DFT results

formula & symmetry & case & method & remark & result \\
\hline
monoclinic Zn$_2$TeS & Cm & at 600 K & r2SCAN & - & frequency ω at which the normalized cumulative κ$_L$ reaches 50% 39 cm-1; frequency ω at which the normalized cumulative κ$_L$ reaches 90% 69 cm-1 \\
MgAl2Te4 & R-3m & - & r2SCAN+rVV10 shifted to the HSE06 gap & - & static refractive index n(0) 2.66; ε$_{inf}$ 7.09; index of refraction n for 589 nm light 2.90; long-wavelength Δn 0.142; birefringence (λ = 589 nm) 0.245; lowest photon energy with direct absorption coefficient α$_{dir}$ ≥ 1 μm⁻¹ 1.82 eV \\
monoclinic tin ditelluride & P2$_1$/m & - & r2SCAN+rVV10 & - & ratio of absorption cross-section to particle volume for a small sphere suspended in water at wavelengths of 400 to 700 nm 13 μm²/μm³; ratio of absorption cross-section to particle volume for a small sphere suspended in water at wavelengths of 700 to 1350 nm 3.0 μm²/μm³ \\
cubic ZrAuIn & F$\bar{4}$3m & gold-site vacancy (VAu), in the growth that favours it most & r2SCAN with HSE06 band edges & - & defect formation energy at the valence band maximum (q = 0) 2.58 eV; defect formation energy at the valence band maximum (q = -1) 2.63 eV \\
amorphous Zr2Al2O7 & - & holes trapped by the film itself, mean over sites & HSE06 & this method failed its lab check; a learned potential made the glass & effective electron–electron correlation energy U (charge state +1) -0.49 eV \\
hexagonal Pt$_2$Si$_3$ & P6$_3$/mmc & - & LDA & - & cell volume per atom 15.7 A^3/atom \\
triclinic KPuGe$_2$Br$_8$ & P$\bar{1}$ & - & r2SCAN+rVV10 & - & magnitude of the Pu spin magnetic moment with spin-orbit coupling 4.63 μ_B; net spin moment with SOC 4.85 μB per formula unit \\
monoclinic Ca$_5$ZnO$_6$ & C2/m & oxygen-site vacancy (VO), site 8j at 0.24 0.34 0.75 & r2SCAN with HSE06 band edges & further charges may be stable & zero-phonon line for hole capture in charge state +1 2.84 eV; mean phonon energy E$_{ph}$ for capture of a hole by the +1 charge state 48 meV; peak emission energy E$_{em}$ for hole capture at charge +1 (if radiative) 1.81 eV \\
rhombohedral SmYFe$_6$ & R3m & (0001) surface & r2SCAN & - & r2SCAN-calculated hydrogen adsorption energy ΔE_H -0.59 eV; r2SCAN-calculated sulfur adsorption energy ΔE_S -3.75 eV; r2SCAN adsorption energy of H relative to that of S 3.16 eV \\
tetragonal CuZn$_2$FeTe$_4$ & I$\bar{4}$2m & - & HSE06 & - & calculated smallest direct gap 1.04 eV \\
Ba3Ho4O9 & R32 & (02-27) surface & band alignment in G0W0 (on r2SCAN's bands) & 4f levels left out & E$_{vac}$ − E$_{VBM}$ (G0W0, lowest-energy surface) 5.55 eV; electron affinity χ of the lowest-energy surface from G_0W_0 0.32 eV \\
monoclinic Sr$_4$LaCo$_5$O$_{15}$ & C2 & - & r2SCAN+U & - & O 2p electron count per atom (filled states) 5.0; band center ε_2p − E$_F$ of occupied O states -2.68 eV \\
Hf2Co4Ga3 & C2/m & - & r2SCAN & - & ⟨q$_{Bader}$⟩(Hf) 1.49 e; ⟨q$_{Bader}$⟩(Co) -0.62 e; ⟨q$_{Bader}$⟩(Ga) -0.17 e \\
DyFe₄Si₂ & #58 & - & r2SCAN & 4f moments left out & magnetic moment per atom 1.31 μB/atom \\
orthorhombic Mg$_5$Zn$_6$ & Cmmm & - & r2SCAN & - & imaginary part of the interband dielectric function at 0.5 eV 112; imaginary part of the interband dielectric function at 0.75 eV 55; imaginary part of the interband dielectric function at 1 eV 34; imaginary part of the interband dielectric function at 1.25 eV 28; imaginary part of the interband dielectric function at 1.5 eV 33; imaginary part of the interband dielectric function at 2 eV 33 \\
orthorhombic Sr$_3$AlAs$_3$ & Cmce & neutral arsenic-site vacancy (VAs), site 8f at 0 0.21 0.4, As-rich & r2SCAN+rVV10 & - & E$_f$ (unrelaxed) 3.89 eV \\
2H-tungsten telluride & P6$_3$/mmc & aluminum incorporated on the tungsten sublattice (AlW), 1 in 8 & PBEsol & doubtful: the moment doesn't fit the electron count, so bands are partly filled on this k-mesh & M$_{tot}$ per cell 0.715 μ_B; maximum spin magnetic moment on a single atom 0.188 μ_B \\
orthorhombic Ba$_3$Ag$_{11}$ & Immm & - & r2SCAN & - & ⟨q$_{Bader}$⟩(Ba) 1.27 e; ⟨q$_{Bader}$⟩(Ag) -0.35 e \\
LaSi on InP(001) & - & - & r2SCAN with HSE06 band edges & this method failed a lab check: a barrier's change between two contacts on one III–V crystal; this method failed a lab check: a barrier's change between two nitrides or other such compounds on Si or Ge & n-type Schottky barrier 0.483 eV; p-type Schottky barrier 0.853 eV \\
MgHf3O & Pm-3m & - & r2SCAN+rVV10 & - & formation energy -0.97 eV/atom \\
In(SeO3)F & P21/m & - & r2SCAN & - & O 2p electron count per atom (filled states) 4.8; mean energy of the filled oxygen 2p states measured from the valence band edge -2.70 eV; F 2p electron count per atom (filled states) 5.6; mean energy of the filled fluorine 2p states measured from the valence band edge -3.34 eV \\
rhombohedral CsRb$_2$BiF$_6$ & R3 & -1% biaxial strain in the (0001) plane & PET-MAD-S 1.6 (machine-learned potential) & - & strain-induced change in total energy 0.600 meV/atom; average of the two in-plane principal stresses (tension taken as positive) -0.394 GPa \\
orthorhombic CuPtAsSe$_2$ & Cmc2$_1$ & - & r2SCAN & - & EFG tensor eigenvalue V$_{zz}$ for Cu 1.75 ×10²¹ V/m²; EFG asymmetry parameter η at the Cu site 0.74; unsigned quadrupole coupling constant (QCC) of Cu 9.34 MHz; highest Cu NQR frequency 5.07 MHz; EFG tensor eigenvalue V$_{zz}$ for As 15.6 ×10²¹ V/m²; EFG asymmetry parameter η at the As site 0.05 \\
monoclinic TlAsOF$_4$ & P2$_1$/c & - & r2SCAN & - & ⟨q$_{Bader}$⟩(Tl) 0.94 e; ⟨q$_{Bader}$⟩(As) 3.10 e; ⟨q$_{Bader}$⟩(O) -1.17 e; ⟨q$_{Bader}$⟩(F) -0.72 e \\
TiRh2 & Cmmm & -0.5% biaxial strain in the (001) plane & PET-OMAD-S (machine-learned potential) & - & lowest Γ-point phonon frequency excluding acoustic modes (imaginary reported as negative) 106.7 cm-1 \\
SiP2O7 & Pa-3 & - & r2SCAN shifted to the HSE06 gap & - & lowest photon energy with direct absorption coefficient α$_{dir}$ ≥ 10 μm⁻¹ 9.70 eV; α$_{dir}$(589 nm) 0.00 per μm; photovoltaic efficiency limit of a 0.5 μm film from direct optical transitions 0.0 % \\
trigonal Li$_3$AgAu$_2$At$_6$ & P31m & - & PBEsol & - & compression modulus 21 GPa \\
PtSeS on WTeSe & - & - & r2SCAN+rVV10 & - & binding energy between the layers 16.24 meV/Å²; interlayer distance 3.392 Å; interfacial dipole 0.128 eV \\
monoclinic Zr$_2$IrCu & P2$_1$/m & - & r2SCAN & - & CIELAB lightness L* 76; CIE a* 1; b* value 3; CIE 1976 a,b chroma 3 \\
orthorhombic scandium sesquisulfide & Immm & temperature: 300 & r2SCAN & - & c-axis phonon thermal conductivity κ$_{ph}$ at T = 300 K (Boltzmann transport equation, r²SCAN meta-GGA) 11.26 W/(m K) \\
orthorhombic Sr$_3$B$_2$N$_4$ & P2$_1$2$_1$2$_1$ & - & HSE06 & - & calculated energy gap 3.93 eV \\
CaMgAu2Sn & I-4m2 & - & HSE06 & - & lowest Γ-point phonon frequency excluding acoustic modes (imaginary reported as negative) 50.16 cm-1 \\